First-principles data

formula & symmetry & theory & magnetic moment per formula unit [μB] \\
\hline
As4 Ca4 Ti1 & C2/c & r2SCAN meta-GGA & 0.00 \\
As1 Hf1 Ni1 Si1 & P4/nmm & SOGGA & 0.15 \\